Computed values

Sc2Ir5Pt (P4/mmm)
functional: r²SCAN
conventional cell volume: 121.1 Å³
number of atoms in the cell: 8

Mg₆Pt₅Ag (P2/m)
functional: r2SCAN+D3(BJ)
unit cell volume (Z = 1): 185.6 Å³

HfPdCu (P4/mmm)
functional: r²SCAN
unit-cell volume (Z = 2): 95.26 Å³

In₃NPSb (P3m1)
functional: PBEsol
cell volume V: 146.5 Å³
number of atoms in the cell: 6
volume per atom: 24.42 Å³

MoTi₃C₂Si₂ (Pmm2)
functional: r2SCAN+SOC
cell volume V: 108.1 Å³
number of atoms in the cell: 8

KB₂H₇ (Imm2)
functional: PBE
unit cell volume: 248.4 Å³
number of atoms in the cell: 20
volume per atom: 12.42 Å³

Li2Ca3PdPb3 (P-6m2)
functional: r²SCAN
conventional cell volume: 223.8 Å³
number of atoms in the cell: 9

MgNi₃Si₂ (P6₃/mmc)
functional: PBEsol
unit-cell volume (Z = 2): 145.8 Å³

ThOs4As12 (Im-3)
functional: r²SCAN
unit-cell volume: 627.3 Å³
number of atoms in the cell: 34

Zr2Mo3Si4 (Pnma)
functional: r²SCAN
unit cell volume: 561.6 Å³
number of atoms in the cell: 36

Ba₂Ca₂P₂O (I4/mmm)
functional: MACE-MPA-0 (machine-learned potential)
volume of the conventional unit cell: 365.6 Å³
number of formula units Z: 2

Cs2PdH6 (Fm-3m)
functional: r²SCAN
conventional cell volume (Z = 4): 729.0 Å³

simple cubic Bi (Pm-3m)
functional: PET-MAD-S 1.6 (machine-learned potential)
volume of the unit cell (1 atom): 34.45 Å³

EuHfO₂(PO₄) (Fmm2)
functional: r²SCAN
cell volume V: 430.9 Å³
number of formula units Z: 4

Cs₃KRb₂Se₆ (Imm2)
functional: PBEsol
conventional cell volume: 1041 Å³
number of atoms in the cell: 24

quaternary Heusler MnCoNiSn (F-43m)
functional: r²SCAN
volume of the unit cell: 220.0 Å³
number of atoms in the cell: 16
volume per atom: 13.75 Å³